Calculated properties

formula & symmetry & method & result \\
\hline
Ra4Au3 & C2/m, no. 12 & r2SCAN meta-GGA & total DOS at the Fermi energy calculated with SOC 0.61 per eV per atom \\
Sc5Te6 & C2/m, no. 12 & r2SCAN+rVV10 & total DOS at the Fermi energy calculated with SOC 0.58 per eV per atom \\
Mg12In5Bi2 & C2/m, no. 12 & r2SCAN meta-GGA & total DOS at the Fermi energy calculated with SOC 0.38 per eV per atom \\
Ti2V5W5 & P3m1, no. 156 & r2SCAN meta-GGA & total DOS at the Fermi energy calculated with SOC 0.84 per eV per atom; E_coh with spin-orbit coupling 5.90 eV per atom \\
MnIr4Al3 & Pmmm & r2SCAN meta-GGA & total DOS at the Fermi energy calculated with SOC 0.22 per eV per atom; E_coh with spin-orbit coupling 5.83 eV per atom \\
Ag4In3Sn & Pmm2, no. 25 & r2SCAN meta-GGA & total DOS at the Fermi energy calculated with SOC 0.29 per eV per atom \\
Pd8Te2Se & C2/m, no. 12 & r2SCAN meta-GGA & total DOS at the Fermi energy calculated with SOC 0.44 per eV per atom \\
Fe2RhSn & F-43m, no. 216 & r2SCAN meta-GGA & total DOS at the Fermi energy calculated with SOC 0.57 per eV per atom \\
CoPd2Pt5 & Fmmm & r2SCAN meta-GGA & total DOS at the Fermi energy calculated with SOC 1.04 per eV per atom \\
Mg2Rh4AlSn & P4/mmm, no. 123 & r2SCAN meta-GGA & total DOS at the Fermi energy calculated with SOC 0.19 per eV per atom \\
LaAu3Zn2 & Cmcm & r2SCAN meta-GGA & total DOS at the Fermi energy calculated with SOC 0.42 per eV per atom \\
PdPtCuAl & Pmmm, no. 47 & r2SCAN meta-GGA & total DOS at the Fermi energy calculated with SOC 0.17 per eV per atom \\
HfZr2N & Immm, no. 71 & r2SCAN meta-GGA & total DOS at the Fermi energy calculated with SOC 0.45 per eV per atom; E_coh with spin-orbit coupling 6.51 eV per atom \\
MoFePt4 & C2/m, no. 12 & r2SCAN meta-GGA & total DOS at the Fermi energy calculated with SOC 0.57 per eV per atom \\
Hf2NiRh & P21/m & r2SCAN meta-GGA & total DOS at the Fermi energy calculated with SOC 0.60 per eV per atom; E_coh with spin-orbit coupling 6.17 eV per atom \\
ZnGa3Sb4 & I-42m, no. 121 & r2SCAN+rVV10 & total DOS at the Fermi energy calculated with SOC 0.30 per eV per atom \\
Sr2ScAu3Sn4 & P-4m2, no. 115 & r2SCAN meta-GGA & total DOS at the Fermi energy calculated with SOC 0.33 per eV per atom \\
Rb2PbIBr6 & P-1, no. 2 & r2SCAN+rVV10 & total DOS at the Fermi energy calculated with SOC 0.24 per eV per atom \\
Y2Au3Zn4Al & P-4m2, no. 115 & r2SCAN meta-GGA & total DOS at the Fermi energy calculated with SOC 0.45 per eV per atom \\
La2AgAu & Pmc21, no. 26 & r2SCAN meta-GGA & total DOS at the Fermi energy calculated with SOC 0.62 per eV per atom \\
La5Sb2Te2 & Cmce, no. 64 & r2SCAN+rVV10 & total DOS at the Fermi energy calculated with SOC 0.70 per eV per atom \\
Sc3Hf2Zr3 & Immm, no. 71 & r2SCAN meta-GGA & total DOS at the Fermi energy calculated with SOC 1.47 per eV per atom; E_coh with spin-orbit coupling 5.04 eV per atom \\
Sr2BiZrO6 & P21/c, no. 14 & r2SCAN meta-GGA & total DOS at the Fermi energy calculated with SOC 0.28 per eV per atom \\
Na3InPu3Se8 & R-3m, no. 166 & r2SCAN+rVV10 & total DOS at the Fermi energy calculated with SOC 0.76 per eV per atom \\
Ti4Ta2In3N3 & C2/c, no. 15 & r2SCAN meta-GGA & total DOS at the Fermi energy calculated with SOC 0.49 per eV per atom \\
Hf3Zn2Ga4 & C2/m & r2SCAN meta-GGA & total DOS at the Fermi energy calculated with SOC 0.19 per eV per atom \\
LaCe3Ac4N8 & R-3m, no. 166 & r2SCAN meta-GGA & total DOS at the Fermi energy calculated with SOC 0.64 per eV per atom \\
AgHf4S8 & F-43m, no. 216 & r2SCAN meta-GGA & total DOS at the Fermi energy calculated with SOC 0.29 per eV per atom \\
La5Ge2Te2 & Cmce, no. 64 & r2SCAN+rVV10 & total DOS at the Fermi energy calculated with SOC 0.82 per eV per atom \\
Au2InTe & P4/mmm, no. 123 & r2SCAN meta-GGA & total DOS at the Fermi energy calculated with SOC 0.38 per eV per atom \\
Hf2Au3 & P4/nmm & r2SCAN meta-GGA & total DOS at the Fermi energy calculated with SOC 0.27 per eV per atom \\
RhIrZnSn & F-43m, no. 216 & r2SCAN meta-GGA & total DOS at the Fermi energy calculated with SOC 0.50 per eV per atom \\